{"compound": "orthorhombic Cd2Ge4MnRe5", "space_group": "No. 65", "method": "MACE-MPA-0 (machine-learned potential)", "remark": "not the ground state", "cell volume V (Z = 2) [Å³]": 432.8}
{"compound": "SbSc3O6", "space_group": "R3", "method": "SevenNet-l3i5+D3(BJ) (machine-learned potential)", "unit cell volume (hexagonal axes) [Å³]": 373.4, "number of atoms in the cell": 30}
{"compound": "WSSe", "space_group": "P-3m1", "method": "PET-OMat-S+D3(BJ) (machine-learned potential)", "unit cell volume [Å³]": 112.8, "number of atoms in the cell": 6, "volume per atom [Å³]": 18.80}
{"compound": "TlSe-type GaInTe2", "method": "PET-OMAD-S (machine-learned potential)", "volume of the conventional unit cell [Å³]": 454.9, "number of formula units Z": 4, "volume per atom [Å³]": 28.43}
{"compound": "orthorhombic Nb2RuZr", "space_group": "No. 71", "method": "r²SCAN", "unit cell volume [Å³]": 142.2, "number of atoms in the cell": 8}
{"compound": "trigonal MoP2V", "space_group": "No. 156", "method": "PET-OMat-S (machine-learned potential)", "conventional cell volume (8 atoms) [Å³]": 111.3}
{"compound": "rhombohedral Cu3InO2", "space_group": "No. 166", "method": "MACE-MPA-0 (machine-learned potential)", "cell volume V (hexagonal axes, Z = 3) [Å³]": 287.7}
{"compound": "K2Cu2ThS4", "space_group": "C2/m", "method": "r2SCAN+rVV10", "unit cell volume [Å³]": 408.2, "number of atoms in the cell": 18}
{"compound": "orthorhombic FeO3Sb", "space_group": "No. 46", "method": "r²SCAN", "volume of the unit cell (Z = 4) [Å³]": 261.4}
{"compound": "orthorhombic BaHfSe3", "space_group": "No. 62", "method": "r²SCAN", "unit cell volume [Å³]": 580.4, "number of atoms in the cell": 20, "volume per atom [Å³]": 29.02}
{"compound": "triclinic Cu3GeZn", "space_group": "No. 2", "method": "r²SCAN", "conventional cell volume [Å³]": 133.4, "number of atoms in the cell": 10, "volume per atom [Å³]": 13.34}
{"compound": "orthorhombic O4TaV", "space_group": "No. 36", "method": "GGA-PBE", "volume of the unit cell [Å³]": 292.0, "number of formula units Z": 4}